Computed values

Within MS2, AlAs (-1% biaxial strain parallel to (111)) is found to have a hole effective mass (harmonic mean over directions) of 0.291 m₀, an energy difference ΔE with respect to the unstrained lattice of 2.655 meV atom⁻¹ and a mean in-plane normal stress in the tension-positive convention of -1.784 GPa.

beta-NaN3 was studied in LDA, where its hole effective mass (harmonic mean over directions) equals 1.995 m₀, its elastic stiffness coefficient c11 equals 40.84 GPa, its elastic stiffness coefficient c12 equals 20.24 GPa, its elastic stiffness coefficient c13 equals 31.41 GPa and its elastic stiffness coefficient c33 equals 124.0 GPa.

rosiaite-type PbSb2O6 was studied in GLLB-SC, where its hole effective mass (harmonic mean over directions) equals 0.766 m₀.

Within LDA, KTlPb2I6 (No. 12) (superlattice period 2 + 2) is found to have a hole effective mass (harmonic mean over directions) of 0.493 m₀.

SnSiO4 (I-4) (-3.6% uniaxial strain along [001]) was studied in r2SCAN (remark: doubtful), where its hole effective mass (harmonic mean over directions) equals 4.344 m₀.

Within PBE, HInO2 (No. 31) (remark: doubtful) is found to have a hole effective mass (harmonic mean over directions) of 1.728 m₀.

cubic CdS (No. 216) (-1.2% biaxial strain parallel to (001)) was studied in revTPSS, where its hole effective mass (harmonic mean over directions) equals 0.307 m₀, its energy difference ΔE with respect to the unstrained lattice equals 1.098 meV atom⁻¹ and its mean in-plane normal stress in the tension-positive convention equals -0.518 GPa. Measurements on unstrained CdS (wurtzite, P63mc) find a hole mass of 0.8 m_e.

CsCu2Br3 (No. 63) (at the lattice parameters of CsCu2Cl3) was studied in PBEsol, where its hole effective mass (harmonic mean over directions) equals 1.433 m₀.

BaAlSiH (No. 156) (-0.5% biaxial strain parallel to (0001)) was studied in rSCAN, where its hole effective mass (harmonic mean over directions) equals 0.783 m₀.

Within PBEsol, Al2PSb (No. 156) (external pressure of 2 GPa) (remark: doubtful: the gap is so narrow that the bands may be inverted) is found to have a hole effective mass (harmonic mean over directions) of 0.268 m₀.

In2Ga2PSbAs2 (No. 5) (external pressure of 4 GPa) was studied in PBE (remark: doubtful: the gap is so narrow that the bands may be inverted), where its hole effective mass (harmonic mean over directions) equals 0.043 m₀.

cubic SrSnO3 was studied in GLLB-SC (remark: doubtful), where its hole effective mass (harmonic mean over directions) equals 1.293 m₀.

Within GLLB-SC, B4 MgSe (+1% biaxial strain parallel to (0001)) is found to have a hole effective mass (harmonic mean over directions) of 0.599 m₀.

Within PBEsol, O3-NaCoO2 (+1% biaxial strain parallel to (0001)) (remark: doubtful) is found to have a hole effective mass (harmonic mean over directions) of 5.272 m₀.

HfTiO4 (No. 14) ([001]–[010] shear strain: +6.75%) was studied in WC, where its hole effective mass (harmonic mean over directions) equals 2.675 m₀, its energy difference ΔE with respect to the unstrained lattice equals 30.12 meV atom⁻¹ and its σ_shear equals 12.56 GPa.

BN (No. 187) was studied in LDA (remark: doubtful), where its hole effective mass (harmonic mean over directions) equals 0.879 m₀.

B1 BaTe (under uniaxial strain of -1.5% in the [110] direction) was studied in WC, where its hole effective mass (harmonic mean over directions) equals 0.367 m₀.

Within BLYP, ScAlN2 (No. 160) (remark: doubtful) is found to have a hole effective mass (harmonic mean over directions) of 4.084 m₀.

Within PBEsol, HgBeS2 (R3m) is found to have a hole effective mass (harmonic mean over directions) of 0.332 m₀, a Hill shear modulus of 28.75 GPa, an isotropic Young's modulus in the Voigt–Reuss–Hill (VRH) scheme of 75.89 GPa, an elastic stiffness coefficient c11 of 94.92 GPa and an elastic stiffness coefficient c12 of 43.37 GPa.

CdZn4STe4 (No. 44) was studied in PBE, where its hole effective mass (harmonic mean over directions) equals 0.186 m₀, its Hill shear modulus equals 21.39 GPa and its isotropic Young's modulus in the Voigt–Reuss–Hill (VRH) scheme equals 55.41 GPa.

cubic KTaO3 was studied in RPBE (remark: doubtful), where its hole effective mass (harmonic mean over directions) equals 1.512 m₀.

Within PBE, Y2Ga2AlN5 (No. 8) is found to have a hole effective mass (harmonic mean over directions) of 0.565 m₀.

Within PBEsol, a free-standing 2D crystal of In2SeS (remark: doubtful) is found to have a hole effective mass (harmonic mean over directions) of 3.972 m₀.

alpha-BeSO4 (-1.2% biaxial strain parallel to (001)) was studied in PBEsol (remark: doubtful), where its hole effective mass (harmonic mean over directions) equals 4.240 m₀.